GaCrS₃ (gallium chromium sulfide) (space group C2/c) | r2SCAN | root-mean-square displacement of Ga along one axis at 0 K 0.042 Å | root-mean-square displacement of Cr along one axis at 0 K 0.041 Å | root-mean-square displacement of S along one axis at 0 K 0.051 Å